DFT results

1. YPt3Be2 (P6/mmm): PBEsol total magnetic moment 0.00 μB per formula unit
2. iron cobalt nickel nitride FeCo2NiN (P4/mmm): PBEsol+SOC magnetic moment per formula unit 5.94 μB
3. EuMn4B4 (P42/n): PBE+U (remark: another spin order may be lower) magnetic moment 1.41 μB per formula unit
4. yttrium manganese nickel antimonide Y2MnNi4Sb3 (P-4m2): HSE06 (remark: another spin order may be lower) net magnetic moment 4.54 μB/formula unit
5. ZnS2O6F2 (P-3): r2SCAN net magnetic moment per formula unit 0.00 μB
6. tungsten chloride WCl4 (P2_1/c): r2SCAN+U+rVV10 (remark: the magnetic order is undecided) magnetic moment 0.00 μB per formula unit
7. Pd2NiGa intermetallic (P4/mmm): WC (remark: another spin order may be lower) total spin moment per formula unit 0.59 μB
8. rubidium magnesium zinc fluoride Rb2MgZnF6 (P4/mmm): r2SCAN total magnetic moment per formula unit 0.00 μB
9. CaAu8Al4 (I4/mmm): r2SCAN net moment 0.00 μB/formula unit
10. Tl3NpSe3 (P21/m): r2SCAN+rVV10 net moment per formula unit 4.00 μB
11. bismuth ruthenium aluminum oxide Bi2RuAlO6 (R-3m): AM05 (remark: another spin order may be lower) magnetic moment 1.00 μB/formula unit
12. europium titanium chromium arsenide EuTiCr3As5 (P3m1): r2SCAN total magnetic moment 0.01 μB per formula unit
13. nickel vanadium selenide Ni2VSe4 (Cm): r2SCAN net magnetic moment 1.37 μB/formula unit
14. BAsO3 (R3c): r2SCAN+D4 net magnetic moment per formula unit 0.00 μB
15. palladium gold arsenide Pd6Au5As (P4mm): r2SCAN magnetic moment 0.00 μB/formula unit
16. bismuth thorium oxide BiTh2O2 (I4/mmm): r2SCAN total spin moment 1.0 μB/formula unit